Computed values

At the r²SCAN+U level, BiNiNbO5 in P-1, no. 2 shows a largest sphere-integrated spin magnetic moment of 1.71 μB. According to r2SCAN meta-GGA, Ba6GaSi2 in Immm has a largest sphere-integrated spin magnetic moment of 0.37 μB.